Computed values

## NiPbNa2Cl6 (R3, #146)
r2SCAN+U+rVV10 shifted to the HSE06 gap results
refractive index at long wavelengths: 1.86
electronic permittivity: 3.44
refractive index at 589 nm: 1.90
birefringence at long wavelengths: 0.003
birefringence at 589 nm: 0.001
Abbe number: 23

## CsMnSbCl6 (P312)
r2SCAN+U+rVV10 shifted to the HSE06 gap results
refractive index at long wavelengths: 1.83
electronic permittivity: 3.34
refractive index at 589 nm: 1.89
birefringence at long wavelengths: 0.032
birefringence at 589 nm: 0.039
Abbe number: 18

## C14H10F2N2O2 (P21/c, #14)
r2SCAN+rVV10 shifted to the HSE06 gap results
refractive index at long wavelengths: 1.81
electronic permittivity: 3.29
refractive index at 589 nm: 1.88
birefringence at long wavelengths: 0.320
birefringence at 589 nm: 0.368
Abbe number: 16

## witherite (BaCO3) (Pnma)
r2SCAN shifted to the HSE06 gap results
refractive index at long wavelengths: 1.65
electronic permittivity: 2.72
refractive index at 589 nm: 1.66
birefringence at long wavelengths: 0.145
birefringence at 589 nm: 0.152
Abbe number: 65
measured: refractive index = 1.6 (witherite, powder, pigment, direction-averaged), size of the birefringence = 0.148 (witherite, single crystal, at 589 nm)

## BiCrTiO6 (P42nm)
r2SCAN+U shifted to the HSE06 gap results
refractive index at long wavelengths: 2.40
electronic permittivity: 5.78
refractive index at 589 nm: 2.60
birefringence at long wavelengths: 0.218
birefringence at 589 nm: 0.215
onset of direct absorption at 1 per μm: 2.31 eV

## CsPbScF6 (P312)
r2SCAN shifted to the HSE06 gap results
refractive index at long wavelengths: 1.51
electronic permittivity: 2.28
refractive index at 589 nm: 1.52
birefringence at long wavelengths: 0.033
birefringence at 589 nm: 0.034
Abbe number: 47

## FeMnRb2H6 (P-3m1, #164)
r2SCAN shifted to the HSE06 gap results
refractive index at long wavelengths: 1.88
electronic permittivity: 3.55
refractive index at 589 nm: 1.98
birefringence at long wavelengths: 0.408
birefringence at 589 nm: 0.552
Abbe number: 10

## InAgRb2F6 (Fm-3m, #225)
r2SCAN shifted to the HSE06 gap results
refractive index at long wavelengths: 1.51
electronic permittivity: 2.28
refractive index at 589 nm: 1.52
Abbe number: 54
onset of direct absorption at 1 per μm: 4.47 eV
computed onset above band gap: 0.74 eV

## MnFrAs (P4/nmm, #129)
r2SCAN+rVV10 shifted to the HSE06 gap results
refractive index at long wavelengths: 2.92
electronic permittivity: 8.54
refractive index at 589 nm: 3.87
birefringence at long wavelengths: 0.227
birefringence at 589 nm: 0.241
onset of direct absorption at 1 per μm: 1.27 eV

## AlSr3Na3As4 (P63mc, #186)
r2SCAN+rVV10 shifted to the HSE06 gap results
refractive index at long wavelengths: 2.67
electronic permittivity: 7.15
refractive index at 589 nm: 3.05
birefringence at long wavelengths: 0.022
birefringence at 589 nm: 0.005
onset of direct absorption at 1 per μm: 1.67 eV

## Nb3LaO9 (C2, #5)
r2SCAN shifted to the HSE06 gap results
refractive index at long wavelengths: 2.19
electronic permittivity: 4.81
refractive index at 589 nm: 2.27
birefringence at long wavelengths: 0.036
birefringence at 589 nm: 0.042
Abbe number: 21

## CuCoCl3 (C2/m)
r2SCAN+U+rVV10 shifted to the HSE06 gap results
refractive index at long wavelengths: 1.90
electronic permittivity: 3.62
refractive index at 589 nm: 2.00
birefringence at long wavelengths: 0.128
birefringence at 589 nm: 0.195
Abbe number: 8.6

## AlBa2TeO6 (R-3m, #166)
r2SCAN shifted to the HSE06 gap results
refractive index at long wavelengths: 1.98
electronic permittivity: 3.94
refractive index at 589 nm: 2.03
birefringence at long wavelengths: 0.022
birefringence at 589 nm: 0.023
Abbe number: 31

## SnY2CaO6 (R3, #146)
r2SCAN shifted to the HSE06 gap results
refractive index at long wavelengths: 1.88
electronic permittivity: 3.55
refractive index at 589 nm: 1.91
birefringence at long wavelengths: 0.041
birefringence at 589 nm: 0.043
Abbe number: 43

## (C12H14N2)Br2 (P-1, #2)
r2SCAN+rVV10 shifted to the HSE06 gap results
refractive index at long wavelengths: 1.79
electronic permittivity: 3.21
refractive index at 589 nm: 1.85
birefringence at long wavelengths: 0.271
birefringence at 589 nm: 0.292
Abbe number: 17

## LaNpO2S (P3m1)
r2SCAN shifted to the HSE06 gap results
refractive index at long wavelengths: 2.45
electronic permittivity: 6.01
refractive index at 589 nm: 2.92
birefringence at long wavelengths: 0.073
birefringence at 589 nm: 0.293
onset of direct absorption at 1 per μm: 1.85 eV

## MnTeCl6 (C2/m)
r2SCAN+U+rVV10 shifted to the HSE06 gap results
refractive index at long wavelengths: 2.10
electronic permittivity: 4.42
refractive index at 589 nm: 2.23
birefringence at long wavelengths: 0.145
birefringence at 589 nm: 0.151
Abbe number: 11

## ReEuH9 (Cmcm, #63)
r2SCAN shifted to the HSE06 gap results
refractive index at long wavelengths: 2.06
electronic permittivity: 4.24
refractive index at 589 nm: 2.17
birefringence at long wavelengths: 0.078
birefringence at 589 nm: 0.134
onset of direct absorption at 1 per μm: 2.55 eV

## BaRe2O8 (P-3m1)
r2SCAN+rVV10 shifted to the HSE06 gap results
refractive index at long wavelengths: 1.88
electronic permittivity: 3.54
refractive index at 589 nm: 1.92
birefringence at long wavelengths: 0.002
birefringence at 589 nm: 0.001
Abbe number: 31

## CrSr3SbO7 (I4mm, #107)
r2SCAN+U shifted to the HSE06 gap results
refractive index at long wavelengths: 1.94
electronic permittivity: 3.78
refractive index at 589 nm: 1.99
birefringence at long wavelengths: 0.031
birefringence at 589 nm: 0.039
onset of direct absorption at 1 per μm: 3.81 eV

## C26H28CdN4O8 (P-1, #2)
r2SCAN+rVV10 shifted to the HSE06 gap results
refractive index at long wavelengths: 1.75
electronic permittivity: 3.05
refractive index at 589 nm: 1.79
birefringence at long wavelengths: 0.285
birefringence at 589 nm: 0.326
Abbe number: 22

## Ho4BaSi5O17 (P21/m, #11)
r2SCAN shifted to the HSE06 gap results
refractive index at long wavelengths: 1.71
electronic permittivity: 2.93
refractive index at 589 nm: 1.73
birefringence at long wavelengths: 0.026
birefringence at 589 nm: 0.027
Abbe number: 66

## Sr3AlO4F (I4/mcm)
r2SCAN shifted to the HSE06 gap results
refractive index at long wavelengths: 1.75
electronic permittivity: 3.07
refractive index at 589 nm: 1.77
birefringence at long wavelengths: 0.009
birefringence at 589 nm: 0.010
Abbe number: 53

## CH6LiN5O5 (P21/c, #14)
r2SCAN+rVV10 shifted to the HSE06 gap results
refractive index at long wavelengths: 1.63
electronic permittivity: 2.65
refractive index at 589 nm: 1.66
birefringence at long wavelengths: 0.259
birefringence at 589 nm: 0.277
Abbe number: 29